Calculated properties

[r2SCAN] Ga3Ni2Mg3 (Cmcm): energy above hull = 55 meV/atom, cohesive energy = 3.15 eV/atom, states at Fermi level = 0.38 per eV per atom, unenhanced Sommerfeld coefficient = 7.12 mJ/(mol K²), density = 5.08 g/cm³
[r2SCAN] SnGa3Ni2La2 (Cmmm): energy above hull = 37 meV/atom, cohesive energy = 4.27 eV/atom, states at Fermi level = 0.58 per eV per atom, unenhanced Sommerfeld coefficient = 11.04 mJ/(mol K²), density = 7.26 g/cm³, formation energy with spin-orbit coupling = -0.654 eV/atom
[r2SCAN] TaIrPd2 (Amm2): energy above hull = 50 meV/atom, cohesive energy = 6.34 eV/atom, states at Fermi level = 0.33 per eV per atom, unenhanced Sommerfeld coefficient = 3.16 mJ/(mol K²), density = 16.16 g/cm³, formation energy with spin-orbit coupling = -0.523 eV/atom
[r2SCAN] MgMnPd2 (I4/mmm): energy above hull = 30 meV/atom, cohesive energy = 3.89 eV/atom, states at Fermi level = 0.27 per eV per atom, unenhanced Sommerfeld coefficient = 2.56 mJ/(mol K²), density = 7.95 g/cm³
[r²SCAN+rVV10] K3Cr2VTe6 (C2/m): energy above hull = 4 meV/atom, cohesive energy = 3.33 eV/atom, states at Fermi level = 0.22 per eV per atom, unenhanced Sommerfeld coefficient = 6.1 mJ/(mol K²), density = 4.93 g/cm³, formation energy with spin-orbit coupling = -0.807 eV/atom
[r2SCAN] Pt4W (I4/m): energy above hull = 0.0 meV/atom, cohesive energy = 6.41 eV/atom, states at Fermi level = 0.82 per eV per atom, unenhanced Sommerfeld coefficient = 9.60 mJ/(mol K²), density = 21.04 g/cm³, formation energy with spin-orbit coupling = -0.254 eV/atom
[r2SCAN] Cu6AlSn (P-6m2): energy above hull = 45 meV/atom, cohesive energy = 3.83 eV/atom, states at Fermi level = 0.29 per eV per atom, unenhanced Sommerfeld coefficient = 5.44 mJ/(mol K²), density = 8.37 g/cm³, formation energy with spin-orbit coupling = -0.056 eV/atom
[r2SCAN] Sn2IrNi (P-3m1): energy above hull = 15 meV/atom, cohesive energy = 4.82 eV/atom, states at Fermi level = 0.43 per eV per atom, unenhanced Sommerfeld coefficient = 4.00 mJ/(mol K²), density = 11.07 g/cm³, formation energy with spin-orbit coupling = -0.235 eV/atom